Calculated properties

compound  space group  method  result
AgCu2Y3  P4/mmm, no. 123  r²SCAN  average partial charge on yttrium by Bader partitioning 1.53 e; average partial charge on copper by Bader partitioning -1.55 e; average partial charge on silver by Bader partitioning -1.49 e
Sn4Pd15Zr  P4/mmm, no. 123  r²SCAN  average partial charge on zirconium by Bader partitioning 1.83 e; average partial charge on palladium by Bader partitioning -0.35 e; average partial charge on tin by Bader partitioning 0.86 e
NiCs2Cl6  Fm-3m, no. 225  r²SCAN+U+rVV10  average partial charge on cesium by Bader partitioning 0.87 e; average partial charge on nickel by Bader partitioning 1.14 e; average partial charge on chlorine by Bader partitioning -0.48 e
Al8Zn2V  C2/m, no. 12  r²SCAN  average partial charge on vanadium by Bader partitioning 0.31 e; average partial charge on zinc by Bader partitioning -0.59 e; average partial charge on aluminum by Bader partitioning 0.11 e
ordered Mg0.2Zn0.8Rh  P4/mmm, no. 123  r²SCAN  average partial charge on magnesium by Bader partitioning 1.59 e; average partial charge on rhodium by Bader partitioning -0.68 e; average partial charge on zinc by Bader partitioning 0.46 e
C18H17NO  P-1  r²SCAN+rVV10  average partial charge on carbon by Bader partitioning 0.09 e; average partial charge on hydrogen by Bader partitioning 0.06 e; average partial charge on oxygen by Bader partitioning -1.23 e; average partial charge on nitrogen by Bader partitioning -1.30 e
ZrZn16  Cmcm  r²SCAN  average partial charge on zirconium by Bader partitioning 1.34 e; average partial charge on zinc by Bader partitioning -0.08 e
barium diphosphate  Amm2, no. 38  r²SCAN  average partial charge on barium by Bader partitioning 1.71 e; average partial charge on phosphorus by Bader partitioning 3.85 e; average partial charge on oxygen by Bader partitioning -1.59 e
WSr4N4Cl2  P2_1/m, no. 11  r²SCAN  average partial charge on strontium by Bader partitioning 1.54 e; average partial charge on tungsten by Bader partitioning 2.25 e; average partial charge on nitrogen by Bader partitioning -1.68 e; average partial charge on chlorine by Bader partitioning -0.86 e
AgZrMgSc  P4mm, no. 99  r²SCAN  average partial charge on scandium by Bader partitioning 1.25 e; average partial charge on magnesium by Bader partitioning 1.11 e; average partial charge on zirconium by Bader partitioning -0.89 e; average partial charge on silver by Bader partitioning -1.47 e
ZrNaRbTe3  C2/c, no. 15  r²SCAN+rVV10  average partial charge on rubidium by Bader partitioning 0.82 e; average partial charge on sodium by Bader partitioning 0.84 e; average partial charge on zirconium by Bader partitioning 1.79 e; average partial charge on tellurium by Bader partitioning -1.15 e
NaBiHgF6  P3  r²SCAN  average partial charge on sodium by Bader partitioning 0.91 e; average partial charge on bismuth by Bader partitioning 2.28 e; average partial charge on mercury by Bader partitioning 1.38 e; average partial charge on fluorine by Bader partitioning -0.76 e
C19H11BrN2O3  P-1, no. 2  r²SCAN+rVV10  average partial charge on carbon by Bader partitioning 0.24 e; average partial charge on hydrogen by Bader partitioning 0.16 e; average partial charge on oxygen by Bader partitioning -1.20 e; average partial charge on nitrogen by Bader partitioning -1.34 e; average partial charge on bromine by Bader partitioning -0.11 e
YTlFr2F6  Fm-3m, no. 225  r²SCAN  average partial charge on francium by Bader partitioning 0.93 e; average partial charge on thallium by Bader partitioning 0.87 e; average partial charge on yttrium by Bader partitioning 2.35 e; average partial charge on fluorine by Bader partitioning -0.85 e
Al3Ti2Hf4C3  C2/c, no. 15  r²SCAN  average partial charge on hafnium by Bader partitioning 1.56 e; average partial charge on titanium by Bader partitioning 1.46 e; average partial charge on aluminum by Bader partitioning -0.88 e; average partial charge on carbon by Bader partitioning -2.19 e
ZnNi  C2/m, no. 12  r²SCAN  average partial charge on nickel by Bader partitioning -0.22 e; average partial charge on zinc by Bader partitioning 0.22 e
InZn5La6  Cmmm, no. 65  r²SCAN  average partial charge on lanthanum by Bader partitioning 1.12 e; average partial charge on zinc by Bader partitioning -1.09 e; average partial charge on indium by Bader partitioning -1.26 e
zinc sulphide  P3m1, no. 156  r²SCAN  average partial charge on zinc by Bader partitioning 0.96 e; average partial charge on sulfur by Bader partitioning -0.96 e
SnNi12Hf3  P4/mmm, no. 123  r²SCAN  average partial charge on hafnium by Bader partitioning 1.60 e; average partial charge on nickel by Bader partitioning -0.45 e; average partial charge on tin by Bader partitioning 0.55 e
Mn4MgO8  R-3m, no. 166  r²SCAN+U  average partial charge on magnesium by Bader partitioning 1.77 e; average partial charge on manganese by Bader partitioning 1.86 e; average partial charge on oxygen by Bader partitioning -1.15 e
NaCuTeSe3  P21/m  r²SCAN+rVV10  average partial charge on sodium by Bader partitioning 0.86 e; average partial charge on copper by Bader partitioning 0.32 e; average partial charge on tellurium by Bader partitioning 0.92 e; average partial charge on selenium by Bader partitioning -0.70 e
AmO2(H2AsO4)2·H2O  C2/c, no. 15  r²SCAN+rVV10  average partial charge on americium by Bader partitioning 2.68 e; average partial charge on hydrogen by Bader partitioning 0.65 e; average partial charge on arsenic by Bader partitioning 2.85 e; average partial charge on oxygen by Bader partitioning -1.12 e
Sr2Au4Zn3Si  P-4m2  r²SCAN  average partial charge on strontium by Bader partitioning 1.45 e; average partial charge on gold by Bader partitioning -1.03 e; average partial charge on zinc by Bader partitioning 0.31 e; average partial charge on silicon by Bader partitioning 0.26 e
C24H26N4Ni2O16  P-1, no. 2  r²SCAN+rVV10  average partial charge on nitrogen by Bader partitioning -1.02 e; average partial charge on hydrogen by Bader partitioning 0.36 e; average partial charge on nickel by Bader partitioning 1.33 e; average partial charge on carbon by Bader partitioning 0.46 e; average partial charge on oxygen by Bader partitioning -1.17 e
SnV3Ta2  P6_3/mmc, no. 194  r²SCAN  average partial charge on tantalum by Bader partitioning 0.38 e; average partial charge on vanadium by Bader partitioning 0.12 e; average partial charge on tin by Bader partitioning -1.12 e
NaRbSiS3  P-1, no. 2  r²SCAN+rVV10  average partial charge on rubidium by Bader partitioning 0.83 e; average partial charge on sodium by Bader partitioning 0.87 e; average partial charge on silicon by Bader partitioning 2.69 e; average partial charge on sulfur by Bader partitioning -1.46 e
α-manganese(III) oxyhydroxide  -  r²SCAN+U  average partial charge on manganese by Bader partitioning 1.84 e; average partial charge on oxygen by Bader partitioning -1.24 e; average partial charge on hydrogen by Bader partitioning 0.64 e
Cr2FeBiO8  C2/m, no. 12  r²SCAN+U  average partial charge on bismuth by Bader partitioning 2.66 e; average partial charge on iron by Bader partitioning 1.96 e; average partial charge on chromium by Bader partitioning 2.10 e; average partial charge on oxygen by Bader partitioning -1.10 e
BaIn2Sb4  Pnma  r²SCAN+rVV10  average partial charge on barium by Bader partitioning 1.33 e; average partial charge on indium by Bader partitioning 0.49 e; average partial charge on antimony by Bader partitioning -0.58 e
GaLa2Si2  C2/m, no. 12  r²SCAN  average partial charge on lanthanum by Bader partitioning 1.37 e; average partial charge on gallium by Bader partitioning -0.55 e; average partial charge on silicon by Bader partitioning -1.09 e
ordered Rb2.5Na0.5As  P6_3/mmc, no. 194  r²SCAN+rVV10  average partial charge on rubidium by Bader partitioning 0.67 e; average partial charge on sodium by Bader partitioning 0.70 e; average partial charge on arsenic by Bader partitioning -2.03 e
eringaite (calcium scandium silicate)  -  r²SCAN  average partial charge on calcium by Bader partitioning 1.62 e; average partial charge on scandium by Bader partitioning 2.15 e; average partial charge on silicon by Bader partitioning 3.30 e; average partial charge on oxygen by Bader partitioning -1.59 e